r2SCAN+rVV10 predicts that C₄H₄IN₃ [Cmce] has a hole effective mass along the b axis of 3.6 m_0, a hole effective mass along [001] of 26 m_0 and an effective mass of holes in the a direction of 35 m_0.

r2SCAN+rVV10 predicts that Bi2S6O21 [P-1] has a hole mass along an axis tilted 2° from [101̄] of 15 m_0 and a mh* (⊥ ac plane) of 43 m_0.

r2SCAN gives Sr2NdBiO6 [P21/c] a hole effective mass along the b axis of 3.5 m_0, a hole mass 8° off the ab-plane normal of 3.6 m_0 and an effective mass of holes at 8° to the a-axis of 4.8 m_0.

r2SCAN predicts that H₄Li₃Rh [Cmcm] has an effective mass of holes in the a direction of 0.15 m_0, a hole effective mass along [001] of 10 m_0 and a hole effective mass along the b axis of 22 m_0.

r2SCAN gives F₆HgMgZn [P3̄1c] a hole effective mass mh* in the (001) plane of 4.2 m_0 and a hole effective mass along [001] of 2.1 m_0.

r2SCAN+U gives Li₂O₈SbV₃ [R3̄m] a hole effective mass mh* in the (001) plane of 14 m_0.

r2SCAN+rVV10 gives Ag₂S₃SnTeZn [Cm] a hole effective mass along the b axis of 0.29 m_0, a hole mass 7° off the ab-plane normal of 2.2 m_0 and an effective mass of holes at 7° to the a-axis of 19 m_0.

r2SCAN+rVV10 gives C₆H₆O₅S [P2₁/c] a hole effective mass along the b axis of 4.2 m_0, a hole effective mass at 10° from the c axis of 4.9 m_0 and a hole effective mass at 10 degrees from the direction perpendicular to the bc plane of 14 m_0.

r2SCAN+rVV10 gives CsLuSe₂ [R3̄m] a hole effective mass mh* in the (001) plane of 0.48 m_0 and a hole effective mass along [001] of 4.1 m_0.

r2SCAN predicts that O₈RaV₂Zr [P3̄m1] has a hole effective mass mh* in the (001) plane of 1.5 m_0.

r2SCAN gives CuO₁₄S₂Te₂Tm₂ [P1̄] a hole mass along an axis tilted 3° from [101̄] of 26 m_0.

r2SCAN predicts that AgC₃N₃Rb₂S₃ [P2₁/c] has a hole effective mass at 3° from the c axis of 1.9 m_0, a hole effective mass along the b axis of 4.4 m_0 and a hole effective mass at 3 degrees from the direction perpendicular to the bc plane of 23 m_0.

r2SCAN gives F₆GaGeTl [C2] a hole effective mass along the b axis of 6.1 m_0, a hole effective mass at 6° from the c axis of 8.5 m_0 and a hole effective mass at 6 degrees from the direction perpendicular to the bc plane of 15 m_0.

r2SCAN+rVV10 gives C₁₀H₁₇N₃O₅ [P1̄] a hole mass along an axis tilted 13° from [11̄1̄] of 22 m_0.

r2SCAN predicts that Ba₂CaO₄Sr [P2/m] has a hole effective mass along the b axis of 1.7 m_0, a hole mass along an axis tilted 14° from [101] of 1.7 m_0 and a hole mass along an axis tilted 15° from [101̄] of 2.3 m_0.

r2SCAN+rVV10 predicts that BiCaNO₅ [Imm2] has a hole effective mass along the b axis of 3.3 m_0, an effective mass of holes in the a direction of 3.8 m_0 and a hole effective mass along [001] of 19 m_0.